## Cs4 Ga12 Hg1 P4 Sb6 [I-42m, #121]
perturbation theory (r²SCAN) results
electronic contribution to the dielectric constant as entered in AMSET: 14.8